Within DFT-HSE06, Cu<sub>4</sub>Hg<sub>2</sub>SnGeS<sub>8</sub> (Amm2, no. 38) is found to have a calculated energy gap of 0.9 eV. Within PBEsol+DMFT, NaLi<sub>2</sub>MoO<sub>4</sub> (I-42m, no. 121) (on the lattice of NaLi2CrO4) is found to have a calculated energy gap of 0.0 eV.